[r2SCAN + SOC] C3H4LiN7O [P-1, #2], electrons as charge carriers: Seebeck coefficient α for a doping density of 1e+18/cm³ at 600 K = -659 μV/K, Seebeck coefficient α for a doping density of 1e+19/cm³ at 600 K = -461 μV/K, Seebeck coefficient α for a doping density of 1e+20/cm³ at 600 K = -265 μV/K, Seebeck coefficient α for a doping density of 1e+21/cm³ at 600 K = -79 μV/K